DFT results

Within r²SCAN, GdCu (Pm-3m) is found to have a unit cell volume (Z = 1) of 42.50 Å³. Within r²SCAN, Rb₂AgCl₇ (C2/m) is found to have a unit cell volume of 607.7 Å³ and a number of formula units Z of 2. Ba₄Pt₆O₁₉ (I23) was studied in r²SCAN, where its unit cell volume (58 atoms) equals 831.1 Å³. Within HSE06, RbBrCl₂ (R-3m) is found to have a unit cell volume (hexagonal axes, 12 atoms) of 386.5 Å³. Within rev-vdW-DF2, B3N2Sb (P31m) is found to have a unit cell volume (6 atoms) of 82.66 Å³. Within MACE-MPA-0 (machine-learned potential), SrCdSn₂O₆ (R3) is found to have a unit cell volume (hexagonal axes, 30 atoms) of 399.5 Å³. Li₂BaPt₃ (P6/mmm) was studied in r²SCAN, where its unit cell volume equals 108.0 Å³ and its number of atoms in the cell equals 6. Within PBEsol, Hf₂SiGe (Pmn2₁) is found to have a unit cell volume of 137.8 Å³, a number of formula units Z of 2 and a volume per atom of 17.22 Å³. ordered Sc₀.₇₅Al₀.₂₅N (Pm-3m) was studied in SevenNet-l3i5 (machine-learned potential), where its unit cell volume (8 atoms) equals 87.45 Å³. PtPd3CuAl3 (P4mm) was studied in SevenNet-0 (machine-learned potential) (remark: doubtful: it relaxed to a cell whose proportions differ from the given one's by over 8%), where its unit cell volume (Z = 1) equals 115.0 Å³. Within PBEsol, ordered AgBSTe₀.₅Se₀.₅ (C2) is found to have a unit cell volume (16 atoms) of 285.9 Å³. Within r²SCAN, Rh₂ZnIn (Fm-3m) is found to have a unit cell volume of 238.4 Å³, a number of formula units Z of 4 and a volume per atom of 14.90 Å³.